{"formula": "MnRh", "sg": "Pm-3m", "xc": "r2SCAN meta-GGA", "remark": "the magnetic order is undecided", "magnetic moment per formula unit [μB]": 4.17}